Calculated properties

## MnSeO$_4$ (Pmn2$_1$)
r2SCAN+U results
electron DOS effective mass: 0.47 m₀
conduction band effective density of states N$_c$ at 300 K: 8.2e+18 cm⁻³
energy separation to the next conduction band of the same spin: 1.13 eV
effective mass (holes): 9.4 m₀
valence band DOS mass: 11 m₀
N$_v$ at 300 K: 8.5e+20 cm⁻³

## K$_2$HfS$_3$ (Cmcm)
r2SCAN+rVV10 results
electron DOS effective mass: 1.1 m₀
conduction band effective density of states N$_c$ at 300 K: 3.1e+19 cm⁻³
E$_{CB2}$ − E$_{CB1}$: 1.09 eV
effective mass (holes): 0.88 m₀
valence band DOS mass: 1.6 m₀
N$_v$ at 300 K: 5.1e+19 cm⁻³

## RbAgBr$_6$ (P$\bar{1}$)
r2SCAN+rVV10 results
electron DOS effective mass: 3.1 m₀
conduction band effective density of states N$_c$ at 300 K: 1.4e+20 cm⁻³
E$_{CB2}$ − E$_{CB1}$: 1.17 eV
effective mass (holes): 1.2 m₀
valence band DOS mass: 2.6 m₀
N$_v$ at 300 K: 1e+20 cm⁻³

## ZnMnSnO4 (P4122)
r2SCAN+U results
electron DOS effective mass: 0.28 m₀
conduction band effective density of states N$_c$ at 300 K: 3.7e+18 cm⁻³
energy separation to the next conduction band of the same spin: 2.48 eV
effective mass (holes): 6.6 m₀
valence band DOS mass: 11 m₀
N$_v$ at 300 K: 8.7e+20 cm⁻³

## RaSr$_4$Se$_5$ (C2/m)
r2SCAN+rVV10 results
electron DOS effective mass: 0.85 m₀
conduction band effective density of states N$_c$ at 300 K: 2e+19 cm⁻³
E$_{CB2}$ − E$_{CB1}$: 1.03 eV
effective mass (holes): 0.88 m₀
valence band DOS mass: 1.7 m₀
N$_v$ at 300 K: 5.4e+19 cm⁻³

## C$_{20}$H$_5$F$_5$ (P$\bar{1}$)
r2SCAN+rVV10 results
electron DOS effective mass: 10 m₀
conduction band effective density of states N$_c$ at 300 K: 8.2e+20 cm⁻³
E$_{CB2}$ − E$_{CB1}$: 0.04 eV
effective mass (holes): 21 m₀
valence band DOS mass: 11 m₀
N$_v$ at 300 K: 9.3e+20 cm⁻³

## Rb3Cu2Cl7 (Ccce)
r2SCAN+rVV10 results
electron DOS effective mass: 8.9 m₀
conduction band effective density of states N$_c$ at 300 K: 6.7e+20 cm⁻³
energy separation to the next conduction band of the same spin: 0.00 eV
effective mass (holes): 1.1 m₀
valence band DOS mass: 1.6 m₀
N$_v$ at 300 K: 5e+19 cm⁻³

## LiMo$_2$O$_5$(AsO$_4$) (Pmmn)
r2SCAN results
electron DOS effective mass: 4.4 m₀
conduction band effective density of states N$_c$ at 300 K: 2.3e+20 cm⁻³
E$_{CB2}$ − E$_{CB1}$: 0.00 eV
effective mass (holes): 3.4 m₀
valence band DOS mass: 7.8 m₀
N$_v$ at 300 K: 5.5e+20 cm⁻³